[HSE12s] MoPt2Cu in #123: wavenumber of the lowest-lying optical phonon at the Brillouin zone centre (negative if imaginary) = 98.82 1/cm